Computed values

| Compound | Symmetry | Method | Result |
|---|---|---|---|
| tetragonal RbAuI2 | I4/mcm | r2SCAN+rVV10 | volume of the conventional unit cell (16 atoms) 643.2 Å³ |
| LaTh2Sc | P4/mmm | DFT-r2SCAN | unit cell volume (Z = 1) 126.0 Å³ |
| hexagonal Y(OH)3 | P63/m | r2SCAN+rVV10 | cell volume 118.7 Å³; number of formula units Z 2; volume per atom 8.480 Å³ |
| C2H6Zn | P21/c | rVV10 | unit cell volume 344.9 Å³; number of atoms in the cell 36 |
| orthorhombic ZrGeS3Se | Cmc21 | PET-OMat-S+D3(BJ) (machine-learned potential) | unit cell volume (24 atoms) 517.2 Å³ |
| orthorhombic molybdic oxide (MoO3) | Pnna | HSEsol | cell volume V 216.3 Å³; number of formula units Z 4 |
| orthorhombic KMg2Cl5 | Cmcm | DFT-r2SCAN | volume of the conventional unit cell 762.2 Å³; number of atoms in the cell 32 |
| tetragonal La2FeSb4 | P-4m2 | DFT-r2SCAN | volume of the conventional unit cell (7 atoms) 200.1 Å³ |
| NbMo3Cu2Al6 | P3m1 | PET-OMat-S (machine-learned potential) | unit cell volume 174.5 Å³; number of atoms in the cell 12 |
| monoclinic Au3InPb | P21/c | DFT-r2SCAN | unit cell volume (Z = 4) 452.6 Å³ |
| Dion–Jacobson layered perovskite CsLaNb2O7 | - | DFT-r2SCAN | unit cell volume (Z = 1) 172.8 Å³ |
| orthorhombic Li3GaSiO5 | Pna21 | DFT-r2SCAN | unit cell volume (Z = 4) 404.8 Å³ |